{"compound": "MgCdSi2P4", "space_group": "I-4", "method": "HLE16", "calculated largest energy gap near the Fermi level [eV]": 2.508, "calculated occupied-unoccupied gap [eV]": 2.508}
{"compound": "Fe₂MoO₆", "space_group": "P4₂/mnm", "method": "r²SCAN+U", "remark": "not an altermagnet", "current spin polarization along the optimal direction [%]": 0.00, "largest altermagnetic splitting between spin-up and spin-down bands [eV]": 0.00, "avg. altermagnetic splitting ΔE_avg [eV]": 0.000}
{"compound": "BaY₂Te₄", "space_group": "Cmcm", "method": "r²SCAN+rVV10", "remark": "without LO-TO splitting", "highest phonon wavenumber at q = 0 (without LO–TO splitting) [1/cm]": 190}
{"compound": "Rb₂Pt₃S₄", "space_group": "Fmmm", "system": "at 300 K", "method": "r²SCAN+rVV10", "median mean free path of heat carriers [nm]": 12, "median heat-carrier speed [km s⁻¹]": 1.5, "κ-weighted median phonon relaxation time [ps]": 8.3}
{"compound": "Cs₃Au₂I", "space_group": "P4/mmm", "method": "HSE06 hybrid DFT", "calculated direct band gap [eV]": 2.611}
{"compound": "W2IrCu", "space_group": "Fmmm", "method": "HISS", "mean atomic volume [Å^3/atom]": 14.2}
{"compound": "In₂Al₂PSb₃", "space_group": "Pmm2", "method": "r2SCAN meta-GGA", "lowest optical phonon frequency at Γ (imaginary shown as negative) [1/cm]": 44.02, "mean κ_lat (T = 300 K) [W/m·K]": 13.47, "average κ_L at room temperature (isotopically pure) [W/m·K]": 13.56}
{"compound": "Y₂In₂GaN₅", "space_group": "R3̄m", "system": "-2.25% biaxial strain in the (10-10) plane", "method": "DFT (PBEsol)", "energy difference ΔE with respect to the unstrained lattice [meV per atom]": 12.73, "average in-plane stress (tensile positive) [GPa]": -7.631}
{"compound": "Cu₂HgSiTe₃Se", "space_group": "Cm", "system": "at 300 K", "method": "r²SCAN+rVV10", "grain-interior phonon thermal conductivity parallel to a at 100 nm grain size [W/m·K]": 1.2, "phonon thermal conductivity in the b direction inside one 100 nm grain [W/m·K]": 1.1, "c-axis lattice thermal conductivity of a single 100 nm grain [W/m·K]": 0.97}
{"compound": "Sc₂Zn₆Sn₃", "space_group": "P6̄2m", "method": "r2SCAN meta-GGA", "optical dielectric constant (real part, 633 nm)": -4.5, "Im(ε) at 633 nm": 42}
{"compound": "CsK₂InCl₆", "space_group": "R3", "method": "r²SCAN+rVV10", "average electron effective mass [m_0]": 0.93}
{"compound": "NaWSi2", "space_group": "Cmcm", "method": "r2SCAN meta-GGA", "calculated density [g/cm^3]": 5.53, "ΔE vs. competing phases [meV per atom]": 50, "cohesive energy per atom [eV atom⁻¹]": 4.78, "Fermi-level density of states [per eV per atom]": 0.29}
{"compound": "WHfTiS₆", "space_group": "P312", "method": "r2SCAN meta-GGA", "density of states within about 0.4 eV of the Fermi energy [states/eV per atom]": 0.430, "DOS spin polarization near E_F [%]": 3.79, "largest on-site spin moment [Bohr magnetons]": 0.743}
{"compound": "PdNTe", "space_group": "P2₁/c", "method": "HSE06 hybrid DFT", "calculated E_g [eV]": 0.00}
{"compound": "La₃Co₇Cu₂", "space_group": "R3̄m", "method": "r2SCAN meta-GGA", "minimum Co–Co interatomic distance [angstrom]": 2.47, "Co–Cu nearest-neighbor distance [angstrom]": 2.53, "La–Cu nearest-neighbor distance [angstrom]": 2.88, "La–Co nearest-neighbor distance [angstrom]": 2.95}
{"compound": "Ra₃Cm₂MoO₉", "space_group": "P3̄m1", "method": "r2SCAN meta-GGA", "Mo–O nearest-neighbor distance [angstrom]": 1.93, "Cm–O nearest-neighbor distance [angstrom]": 2.22, "Ra–O nearest-neighbor distance [angstrom]": 3.04}